r²SCAN+rVV10 and r²SCAN gives BaCaZnSb2 (space group Cmc21) a largest longitudinal e of 0.77 C/m², a largest longitudinal d of 16.5 pC/N, a largest shear d of 23.1 pC/N, a size of hydrostatic d of 3.7 pC/N, a largest longitudinal g of 87.9 mV m/N and a largest thickness coupling k2 of 5.4 %.
MACE-MPA-0 (machine-learned potential) gives RhPtNiAl3 (space group P3m1) a lowest optical phonon at the zone centre (negative if imaginary) of 90.28 cm⁻¹.
r²SCAN+rVV10 with HSE06 band edges predicts that TiO2 (110) [P42/mnm]/tetragonal MgF2 (110) has a valence offset (film less substrate) of 2.92 eV and a conduction offset (film less substrate) of -3.33 eV.
r²SCAN + SOC gives PtGeSe (space group Pca21) (remark: The undoped crystal's own electrons and holes change the coefficient by 10 μV/K or more up to 10¹⁸ per cm³ at 600 K and up to 10¹⁹ at 900 K, and the second set's often at heavier doping and lower temperature too. Those values, of which some even have their sign reversed, hang on the gap, and on giving electrons and holes the same relaxation time. r2SCAN usually makes a gap too narrow. HSE06 gives these bands a gap of 0.86 eV) a undoped conductivity over relaxation time (c, 300 K) of 1.6e-05 ×10¹⁸ per Ω m s, a undoped conductivity over relaxation time (c, 600 K) of 0.023 ×10¹⁸ per Ω m s and a undoped conductivity over relaxation time (c, 900 K) of 0.35 ×10¹⁸ per Ω m s.
r²SCAN+rVV10 gives La3N2 (space group R-3m) a volume of 22.8 Å³/atom.
Boltzmann equation in r²SCAN+rVV10 gives orpiment (diarsenic trisulfide) (temperature: 300) a mean lattice thermal conductivity at 300 K by the Boltzmann equation in r2SCAN of 3.22 W/(m K), a lattice thermal conductivity in its worst direction at 300 K by the Boltzmann equation in r2SCAN of 0.95 W/(m K), a ratio of the lattice thermal conductivity in r2SCAN with dispersion forces at 300 K in the best direction to that in the worst of 6.4, a mean width of the phonons, as a share of their frequency, in r2SCAN with dispersion forces at 300 K of 1.2 % and a share of the lattice thermal conductivity that is tunnelling between modes at 300 K by the Boltzmann equation in r2SCAN of 4.00 %. In the lab, As2S3 (amorphous, glass) shows a thermal conductivity of 0.17 W/(m K).
r2SCAN predicts that Hf4C3 (space group R-3m) has a percent change of axes for 1 percent of volume (a) of 0.31 and a percent change of axes for 1 percent of volume (c) of 0.38.
r2SCAN gives Mg4CuAu2 (space group R-3m) a nearest neighbours (Mg–Au) of 2.72 Å and a nearest neighbours (Mg–Cu) of 2.76 Å.
r2SCAN predicts that ordered PdGa0.75Al0.25 (space group R3) has a computed band gap of 0.00 eV.
PBEsol gives La2PtCu (space group Amm2) (biaxially strained by -3.6% in the (100) plane) a volume of 23.6 Å³/atom.
r2SCAN predicts that Hf2NiIr3Si4 (space group P-4m2) has a field gradient Vzz (Hf) of 13.3 ×10²¹ V/m², a field gradient's asymmetry (Hf) of 0.05, a quadrupole coupling size (Hf) of 1082 MHz, a highest NQR line (Hf) of 232 MHz, a field gradient Vzz (Ni) of -2.41 ×10²¹ V/m² and a field gradient's asymmetry (Ni) of 0.00.
r²SCAN with HSE06 band edges gives interstitial O in Sc2W3O12 (space group Pbcn) (in the growth that favours it most) (remark: further charges may be stable) a formation energy with Fermi level in mid gap of 2.28 eV.
r²SCAN+rVV10 shifted to the HSE06 gap predicts that KPuSe2 (space group R-3m) has a computed onset above band gap of 0.77 eV, an onset of direct absorption at 10 per μm of 2.61 eV, a direct absorption at 589 nm of 0.00 per μm and an efficiency of an ideal solar cell 0.5 μm thick by direct absorption of 9.0 %.
r2SCAN gives La4Ni3RuSi4 (space group P-4m2) a net magnetic moment of 0.04 μB/atom.
HSE06 gives Sr on Hf's site next to interstitial H in HfO2 (space group Pca21) (remark: the host may rearrange around Sr_Hf–H_i(+1)) a binding energy (positive if they attract) (Sr_Hf(0) + H_i(+1) → Sr_Hf–H_i(+1)) of 0.24 eV.
r2SCAN predicts that CuAl6Si2 (space group P-62m) has a wavelength (dip in reflectance) of 580 nm and a reflectance (dip in reflectance) of 70 %.
r²SCAN+rVV10 gives YF3 (010) with a V (110) overlayer (remark: this method failed a lab check: a work of adhesion's change between two substrates) a work of separation of 0.70 J/m², a work of adhesion (at most twice the metal's surface energy) of 0.70 J/m² and a contact angle of 140 degrees.
r2SCAN predicts that Sc2NiPd5 (space group Pbam) has a net magnetic moment of 0.09 μB/atom.
PET-OMAD-S (machine-learned potential) predicts that Ti2TaCN2 (space group Imm2) has a bulk modulus of 262 GPa.
HSE06 predicts that the Al_{La}–N_{O} center in hexagonal lanthanum(III) oxide (space group P-3m1) has a metastable transition level above valence band (+4/+3) of 2.39 eV, a metastable transition level below conduction band (+4/+3) of 2.92 eV, a metastable transition level above valence band (+3/+2) of 1.49 eV, a metastable transition level below conduction band (+3/+2) of 3.82 eV, a metastable transition level above valence band (+2/+1) of 2.32 eV and a metastable transition level below conduction band (+2/+1) of 2.99 eV.
r2SCAN predicts that ordered Cd0.25Zn0.75Se (space group R3m) (biaxially strained by +2.4% in the (11-20) plane) (remark: without LO-TO splitting) has a highest zone-center phonon frequency of 225 cm-1.
r²SCAN+D4 gives neutral As_{In} in InGa2As3 (space group Pmm2) (24-atom simulation cell) (remark: doubtful) a net spin moment of the cell of 0.103 μB and a largest spin moment on one atom of 0.015 μB.
r2SCAN predicts that Ti4Mo3Pd (space group Pmmm) has an interband ε2 (3 eV) of 18 and an interband ε2 (5 eV) of 11.
r2SCAN gives MgAgZn2 (space group P4mm) an interband ε2 (3 eV) of 7.8 and an interband ε2 (5 eV) of 1.6.
r²SCAN+rVV10 gives WOF3 (space group Cmcm) (remark: doubtful: two programs disagree under rVV10) a lattice constant a of 8.129 Å.
r2SCAN predicts that Ca2SnN (space group Cmcm) has a bulk modulus of 55 GPa.
r2SCAN gives YMgIn (space group P-62m) (remark: without LO-TO splitting) a highest zone-center phonon frequency of 277 cm-1.
r2SCAN predicts that Lu2Ni3Si5 (space group Ibam) has a resistivity times mean free path along worst axis of 33.7 ×10⁻¹⁶ Ω m².
r²SCAN+rVV10, harmonic predicts that Ba3V2O8 (barium orthovanadate) (space group R-3m) has a lowest phonon among the waves that double the cell (negative if imaginary) by r2SCAN of 32 cm⁻¹, a highest phonon at Γ without the LO shift by r2SCAN of 875 cm⁻¹, a lowest optical phonon at Γ (negative if imaginary) by r2SCAN of 44 cm⁻¹, a mean phonon frequency by r2SCAN of 335 cm⁻¹, a zero-point energy by r2SCAN of 62.3 meV per atom and a ratio of the lowest phonon gap's upper edge to its lower (1 if there is no gap) by r2SCAN of 1.34.
r²SCAN+rVV10 gives SrGeI4 (space group C2/m) an energy above hull of 29 meV/atom, a cohesive energy of 3.07 eV/atom, a density of 4.57 g/cm³ and a formation energy with spin-orbit coupling of -1.081 eV/atom.
PBEsol gives HfAuMn (space group I4mm) (lattice fixed to that of HfPdMn) a net magnetic moment of 0.00 μB/atom.
r²SCAN + SOC gives hole transport in Al2Si2O7 (space group C2/m) a highest power factor over relaxation time (300 K) of 23 ×10¹⁰ W/(m K² s), a highest power factor over relaxation time (600 K) of 29 ×10¹⁰ W/(m K² s) and a highest power factor over relaxation time (900 K) of 31 ×10¹⁰ W/(m K² s).